Q: What does DFT (r2SCAN) give for orthorhombic Y3InS6 [Cmc21, no. 36]?
A: The unit cell volume is 946.4 Å³ and the number of atoms in the cell is 40.